DFT results

crystal, space group, theory, remark, net magnetic moment [μB/formula unit]
LiCaUF8, I-4, r²SCAN+U, the magnetic order is undecided, 1.00
Pt₂TaZn, No. 123, r²SCAN, -, 0.00
CrPd₉Ta₂, No. 123, PBEsol, another spin order may be lower, 4.24
AgErSn, No. 186, r²SCAN+rVV10, 4f moments left out, 0.00
WCoSi, Ama2, r²SCAN, -, 0.00
AgCu2O4, I41/a, r²SCAN, -, 0.00
F₅MnMo, No. 15, PBEsol, -, 2.00
MnVPAs, P3m1, PBEsol, another spin order may be lower, 1.59